At the r²SCAN level, cubic LiCo3C [#221] shows a density of 6.11 g/cc, a cohesive energy E_c of 4.53 eV/atom and an electronic DOS g(E_F) of 0.319 per eV per atom.

At the r2SCAN+rVV10 with HSE06 band edges level, C vacancy in C4H7ClN2Na2O4S [Imma] (site 8h at 0 0.18 0.28, in equilibrium with the phases into which the crystal would decompose) shows a defect formation energy at mid-gap of 2.50 eV.